Simulation summary

When Pd₂Sc₂O₇ (Fd3̄m, #227) (T/K = 600) is calculated with DFT (r2SCAN), the cubic force at classical thermal amplitudes (% of harmonic) is 17, the percentage of the inverse lifetime of heat-carrying phonons due to four-phonon collisions is 13 and the tunnelling contribution as a percentage of thermal conductivity is 14. When BaSr₃Si₂ (Pmc2₁, #26) (T/K = 300) is calculated with DFT (r2SCAN), the cubic force at classical thermal amplitudes (% of harmonic) is 18, the percentage of the inverse lifetime of heat-carrying phonons due to four-phonon collisions is 12 and the tunnelling contribution as a percentage of thermal conductivity is 12. We ran DFT (r2SCAN) on disodium cyanamide (C2/m, #12) (T/K = 300) and found that its cubic force at classical thermal amplitudes (% of harmonic) is 18. We ran r2SCAN+U on Ca3FeRhO6 (R-3c) (at 600 K) and found that its cubic force at classical thermal amplitudes (% of harmonic) is 21, its percentage of the inverse lifetime of heat-carrying phonons due to four-phonon collisions is 15 and its tunnelling contribution as a percentage of thermal conductivity is 37. We ran DFT (r2SCAN) on scandium tellurite (P6₃/m, #176) (T/K = 600) and found that its cubic force at classical thermal amplitudes (% of harmonic) is 23, its percentage of the inverse lifetime of heat-carrying phonons due to four-phonon collisions is 27 and its tunnelling contribution as a percentage of thermal conductivity is 41. We ran r2SCAN+rVV10 on CsCu₃S₂ (P3̄m1, #164) (T/K = 300) and found that its cubic force at classical thermal amplitudes (% of harmonic) is 24, its percentage of the inverse lifetime of heat-carrying phonons due to four-phonon collisions is 15 and its tunnelling contribution as a percentage of thermal conductivity is 10. When Ga₂Al₂GeO₈ (C2/m, #12) (T/K = 600) is calculated with DFT (r2SCAN), the cubic force at classical thermal amplitudes (% of harmonic) is 18, the percentage of the inverse lifetime of heat-carrying phonons due to four-phonon collisions is 10 and the tunnelling contribution as a percentage of thermal conductivity is 10. We ran r2SCAN+rVV10 on Au₂SeS (Cm, #8) (T/K = 600) and found that its cubic force at classical thermal amplitudes (% of harmonic) is 26, its percentage of the inverse lifetime of heat-carrying phonons due to four-phonon collisions is 22 and its tunnelling contribution as a percentage of thermal conductivity is 1. When PbMn₂SnO₈ (Cmmm, #65) (T/K = 300) is calculated with r2SCAN+U, the cubic force at classical thermal amplitudes (% of harmonic) is 14, the percentage of the inverse lifetime of heat-carrying phonons due to four-phonon collisions is 7 and the tunnelling contribution as a percentage of thermal conductivity is 2. We ran r2SCAN+U on AlCrW₂O₈ (P2/c, #13) (T/K = 600) and found that its cubic force at classical thermal amplitudes (% of harmonic) is 20, its percentage of the inverse lifetime of heat-carrying phonons due to four-phonon collisions is 6 and its tunnelling contribution as a percentage of thermal conductivity is 15. When NiPdO₃ (R3̄, #148) (T/K = 300) is calculated with r2SCAN+U, the cubic force at classical thermal amplitudes (% of harmonic) is 13, the percentage of the inverse lifetime of heat-carrying phonons due to four-phonon collisions is 3 and the tunnelling contribution as a percentage of thermal conductivity is 1. When X2-scandium oxyorthosilicate (T/K = 600) is calculated with DFT (r2SCAN), the cubic force at classical thermal amplitudes (% of harmonic) is 19, the percentage of the inverse lifetime of heat-carrying phonons due to four-phonon collisions is 14 and the tunnelling contribution as a percentage of thermal conductivity is 48.